Computed values

With DFT (r2SCAN), we obtain for NaSrCaSiO4F (Fmmm) a unit-cell volume of 880.6 Å³ and a number of atoms in the cell of 72.

With PBE+D3(BJ), we obtain for OSb<sub>2</sub>Te<sub>2</sub> (No. 129) a unit-cell volume (Z = 2) of 257.0 Å³.

With r2SCAN+rVV10, we obtain for As<sub>8</sub>Ge<sub>7</sub>KP<sub>3</sub> (No. 26) a unit-cell volume (38 atoms) of 1050 Å³ and a volume per atom of 27.62 Å³.

Calculations on Ac<sub>3</sub>AlLiS<sub>7</sub> (No. 173) with DFT (r2SCAN) yield a unit-cell volume of 586.1 Å³ and a number of formula units Z of 2.

Calculations on Rb<sub>2</sub>Se<sub>3</sub> (No. 36) with r2SCAN+rVV10 yield a unit-cell volume of 660.6 Å³ and a number of formula units Z of 4.

With PET-OMat-S (machine-learned potential), we obtain for AgIn (Pm-3m) a unit-cell volume (Z = 1) of 43.28 Å³.

With DFT (PBEsol), we obtain for Zn2Ga2O5 (R3m) a unit-cell volume (hexagonal axes, 27 atoms) of 294.8 Å³ and a volume per atom of 10.92 Å³.

Calculations on BCo<sub>4</sub>Hf (No. 191) with DFT (r2SCAN) yield a unit-cell volume (12 atoms) of 136.7 Å³ and a volume per atom of 11.39 Å³.

Calculations on rock-salt ZrN (Fm-3m) with DFT (PBE) yield a unit-cell volume (8 atoms) of 96.34 Å³.

With rev-vdW-DF2, we obtain for MgO (Fm-3m) a unit-cell volume (8 atoms) of 77.41 Å³.

Calculations on InSn<sub>2</sub>V<sub>9</sub> (No. 165) with DFT (r2SCAN) yield a unit-cell volume (24 atoms) of 382.6 Å³.

Calculations on B<sub>4</sub>Mg<sub>2</sub>Ta (No. 166) with DFT (r2SCAN) yield a unit-cell volume (hexagonal axes) of 231.0 Å³, a number of formula units Z of 3 and a volume per atom of 11.00 Å³.

With DFT (r2SCAN), we obtain for SrGa2Sb2O7 (R32) a unit-cell volume (hexagonal axes) of 608.8 Å³, a number of formula units Z of 3 and a volume per atom of 16.91 Å³.

With r2SCAN+rVV10, we obtain for Ba<sub>5</sub>Zn<sub>6</sub> (No. 65) a unit-cell volume of 711.3 Å³ and a number of formula units Z of 2.

Calculations on Mg4SO3 (Amm2) with r2SCAN+D3(BJ) yield a unit-cell volume (16 atoms) of 231.3 Å³.

Calculations on Ca<sub>2</sub>FeH<sub>6</sub> (No. 225) with DFT (r2SCAN) yield a unit-cell volume of 340.2 Å³ and a number of formula units Z of 4.

With BEEF-vdW, we obtain for Nb<sub>2</sub>Ta<sub>6</sub>Ti (No. 164) a unit-cell volume of 163.4 Å³, a number of atoms in the cell of 9 and a volume per atom of 18.16 Å³.

Calculations on BeCdGeO<sub>2</sub>S<sub>2</sub> (No. 5) with DFT (PBEsol) yield a unit-cell volume of 219.5 Å³ and a number of atoms in the cell of 14.

With MACE-MPA-0 (machine-learned potential), we obtain for Cu4Al (R-3m) a unit-cell volume (hexagonal axes, Z = 3) of 189.6 Å³.

Calculations on MgZrNb2N4 (Pnnm) with DFT (r2SCAN) yield a unit-cell volume (16 atoms) of 172.3 Å³.

Calculations on CsHgSe<sub>3</sub>Y (No. 63) with hybrid DFT (HSE06) yield a unit-cell volume (24 atoms) of 773.0 Å³.

Calculations on Ni<sub>5</sub>O<sub>8</sub>Re (No. 8) with PBE+U yield a unit-cell volume of 310.5 Å³ and a number of atoms in the cell of 28.

With DFT (PBE), we obtain for CuIn<sub>5</sub>O<sub>8</sub> (No. 216) a unit-cell volume (Z = 4) of 772.6 Å³.

Calculations on Ca<sub>2</sub>GaMg<sub>3</sub> (No. 166) with hybrid DFT (HSE06) yield a unit-cell volume (hexagonal axes, 18 atoms) of 471.9 Å³.

Calculations on rock-salt CTa (No. 225) with DFT (LDA) yield a unit-cell volume (Z = 4) of 85.72 Å³.

Calculations on MgZnSSe (P3m1) with DFT (PBE) yield a unit-cell volume of 93.56 Å³ and a number of formula units Z of 1.

With DFT (PBEsol), we obtain for Cu<sub>2</sub>NiSr (No. 160) a unit-cell volume (hexagonal axes) of 222.3 Å³ and a number of formula units Z of 3.

With r2SCAN+rVV10, we obtain for ILa<sub>2</sub>Ru (No. 166) a unit-cell volume (hexagonal axes, 12 atoms) of 371.5 Å³.

Calculations on Ag<sub>3</sub>CsRb<sub>2</sub>Sb<sub>2</sub> (No. 166) with PBEsol+D3 yield a unit-cell volume (hexagonal axes) of 769.5 Å³, a number of formula units Z of 3 and a volume per atom of 32.06 Å³.

With DFT (r2SCAN), we obtain for CrSi<sub>2</sub>V<sub>5</sub> (No. 115) a unit-cell volume (8 atoms) of 100.2 Å³.

With MACE-MPA-0 (machine-learned potential), we obtain for Pb2ZrRuO6 (I4/m) a unit-cell volume (Z = 2) of 273.2 Å³.

With DFT (PBEsol), we obtain for PtSnU (No. 189) a unit-cell volume of 191.3 Å³ and a number of formula units Z of 3.